Ag6CoF12 (R-3) by DFT-r2SCAN => magnetic moment per atom 0.2 μB per atom
tetragonal Sn5SbTe4 (I4/m, #87) by r2SCAN+rVV10 => elastic shear modulus 24.8 GPa, Young's modulus 63.5 GPa, transverse contraction ratio 0.28, theoretical density 6.60 g/cm^3, bulk modulus B 48.1 GPa, universal anisotropy factor AU 2.2
α-ThSi2-type calcium disilicide by DFT-r2SCAN => color coordinate L* 72, a* 10, CIE 1976 b* coordinate 4, C* 11
hexagonal Sr3Al4Sn2 (P-62m, #189) by DFT-r2SCAN => DOS at EF 0.38 per eV per atom
La3Pt5Zn6 (Pmmn) by DFT-r2SCAN => average volume per atom 19 Å3/atom
hexagonal Mg3RhIr2Sn3 (P-62m, #189) by DFT-r2SCAN => unscreened plasma frequency 4.40 eV, root-mean-square Fermi velocity 5.48 ×10⁵ m/s, ρλ 16.0 ×10⁻¹⁶ Ω m², lowest plasma frequency ωp 3.78 eV, highest plasma frequency ωp in any direction 4.68 eV, resistivity–mean free path product along the best axis 15.1 ×10⁻¹⁶ Ω m²
ScNbAl2 (P4/mmm) by DFT-r2SCAN => unscreened Drude plasma energy 4.84 eV, lowest plasmon energy 16.27 eV, −ε1/ε2 at 633 nm 0.07, solar absorptance αs (opaque) 42 %, T_lum (film thickness 10 nm) 30 %, width of the hyperbolic region 0.00 eV
monoclinic MnB2S4O16 (P21/c, #14) by DFT-HSE06 => largest unsigned sphere-projected magnetic moment among manganese sites 4.30 μ_B
tetragonal ScHf4N4 (I4/m, #87) by DFT-PBEsol => calculated energy gap 0.0 eV
monoclinic La8RhAg2 (C2/m, #12) by DFT-r2SCAN => second-order elastic constant C44 15.1 GPa, second-order elastic constant C55 7.4 GPa, second-order elastic constant C66 21.7 GPa, second-order elastic constant C15 -6.0 GPa, second-order elastic constant C25 -1.0 GPa, second-order elastic constant C35 -3.8 GPa
tetragonal CuZn2AlSe4 (I-42m, #121), (001) slab, terminated by a half-occupied layer of Zn, with 2 Se beneath, from the bulk band edges by DFT-r2SCAN => E_vac − E_VBM 5.1 eV
AgMg2InTe4 (I-42m), Sm on Ag's site, in the growth that favours it most by r2SCAN+rVV10 with HSE06 band edges (remark: further charges may be stable) => formation energy at the VBM for charge state +2 0.07 eV, formation energy at the VBM for charge state +1 1.52 eV, formation energy at the VBM for charge state 0 3.40 eV
monoclinic Sc6Ge2PTe3 (C2/m, #12) by DFT-r2SCAN => DOS at EF 0.24 per eV per atom
orthorhombic Nb11Ru (Immm, #71), recoil-free γ-ray resonance absorption by ruthenium-99 by DFT-r2SCAN => isomeric shift of ruthenium referred to Ru metal 0.05 mm/s, Ru Mössbauer quadrupole coupling constant e²qQ 0.09 mm/s, Ru-site Vzz 1.18 ×10²¹ V/m², Ru quadrupolar asymmetry parameter ηQ 0.15
cubic Fe13Pt3 (Pm-3m, #221), (100) slab by DFT-r2SCAN => surface energy γ 2.5 J/m²
trigonal Li3YAs2 (P-3m1, #164) by DFT-r2SCAN => single-crystal elastic constant C13 20.93 GPa, single-crystal elastic constant C33 125.9 GPa, single-crystal elastic constant C44 50.16 GPa, νH 0.169, polycrystalline longitudinal sound velocity 5.506 km s⁻¹, polycrystalline transverse sound velocity 3.476 km s⁻¹